| compound | symmetry | system | method | result |
|---|---|---|---|---|
| Ca1 Mg1 Zn1 | P4/nmm | - | r²SCAN | mean atoms-in-molecules (AIM) charge on Ca 1.31 e; mean atoms-in-molecules (AIM) charge on Mg 1.18 e; mean atoms-in-molecules (AIM) charge on Zn -2.49 e |
| Se4 Y2 Zn1 | Fd-3m | N_Se defect | HSE | ε(-/+) − Ev 0.36 eV; Ec − ε(-/+) 0.70 eV |
| Ge1 P2 Sr1 | C2/c | - | r²SCAN | average QTAIM atomic volume of Sr 19.9 Å^3; average QTAIM atomic volume of Ge 16.3 Å^3; average QTAIM atomic volume of P 30.5 Å^3 |
| Ag2 Bi1 S4 Sc1 | P2/m | - | r²SCAN | ΔEf -0.83 eV per atom |
| Pd12AuB4 | Im-3 | - | r²SCAN | distance between the nearest palladium and boron atoms 2.10 angstrom; distance between the nearest palladium and gold atoms 2.85 angstrom |
| Ag1 Ge1 P3 Si1 | Cm | V_P defect, site 2a at 0.5 0 0.29 | r2SCAN with HSE06 band edges | ε(-/0) − Ev 0.04 eV; Ec − ε(-/0) 0.27 eV |
| As2 Se2 Te1 | R3m | - | r2SCAN+rVV10 | incompressibility 39 GPa |
| Cs1 O4 Sb1 Tl2 | Pmn2_1 | - | r2SCAN+rVV10 | distance to the convex hull 116 meV atom⁻¹; cohesive energy per atom 3.73 eV per atom; density 6.42 g/cc; formation enthalpy with spin-orbit coupling -1.230 eV per atom |
| Co3 Ga2 Y1 | P6/mmm | - | r²SCAN | intraband plasma frequency 1.78 eV; Fermi velocity vF (rms) 1.83 ×10⁵ m/s; interconnect figure of merit ρλ 31.0 ×10⁻¹⁶ Ω m²; ħω_p,min 1.65 eV; highest plasma frequency ωp in any direction 2.01 eV; best-axis ρλ 25.8 ×10⁻¹⁶ Ω m² |
| Nb2SiTe4 | P-1 | - | r2SCAN+rVV10 | tellurium 5p band centre (filled states only, valence band top at zero) -3.31 eV |
| P63mc ZnS(0001)A [4H polytype] on R-3m Sb2Te3(0001) | - | - | r2SCAN+rVV10 | work of separation W_sep 0.326 J/m2; shortest interatomic distance across the interface 2.55 angstrom; interface dipole (ID) 0.233 eV |
| La1 Nb1 S4 | P2/c | - | GGA-PBEsol | average volume per atom 22.7 A^3/atom |
| Mg1 Sr2 Te3 | P-3m1 | P3m1 order with 33% unlike pairs | r²SCAN | theoretical bandgap energy 2.12 eV |
| As6 Ca10 O24 S1 | P-3 | - | r²SCAN | number of electrons in occupied 4s states per As atom 0.5; arsenic 4s band centre (filled states only, valence band top at zero) -8.80 eV; number of electrons in occupied 4p states per As atom 1.2; arsenic 4p band centre (filled states only, valence band top at zero) -5.38 eV; number of electrons in occupied 2p states per O atom 5.1; oxygen 2p band centre (filled states only, valence band top at zero) -3.07 eV |
| CaInGa6 | Pmm2 | - | r²SCAN | elastic stiffness constant C44 11.7 GPa; elastic stiffness constant C55 30.2 GPa; elastic stiffness constant C66 10.3 GPa |
| hexagonal MoSe2(0001)/rhombohedral Ga2O3(0001) interface | - | - | r2SCAN+rVV10 | work of separation W_sep 0.46 J/m2; shortest interatomic distance across the interface 2.88 angstrom; interface dipole (ID) -0.77 eV |